Calculated properties

crystal  symmetry  system  functional  remark  result
SrCO3  R3m  -1.5% biaxial strain in the (11-20) plane  hybrid DFT (HSE06)  -  calculated minimum direct band gap 6.547 eV; ΔE vs. the undeformed cell 2.545 meV per atom; average in-plane stress (σ_xx + σ_yy)/2 (tensile > 0) -1.750 GPa
Ti₃Te  Pm3̄n, no. 223  -  DFT (r2SCAN)  -  closest Ti–Ti contact distance 2.59 Å; nearest-neighbour bond length d(Ti–Te) 2.90 Å
SnY₅Te₄  I4/m, no. 87  -  r2SCAN+rVV10  -  elastic modulus c11 140 GPa; elastic modulus c12 36.2 GPa; elastic modulus c13 16.7 GPa; elastic modulus c33 167 GPa; elastic modulus c44 20.0 GPa; elastic modulus c66 37.0 GPa
Rb2Pt3Se2S2  Fmm2  1 + 1 superlattice  MS2  doubtful: it includes the strain energy of another functional's geometry  heat of formation -0.67 eV per atom